| formula | theory | remark | work of interfacial separation [J/m²] |
|---|---|---|---|
| P63/mmc Zr(0001) on P-3m1 Ge2Sb2Te5(0001) | r²SCAN+rVV10 | this method failed a lab check: work of separation | 1.99 |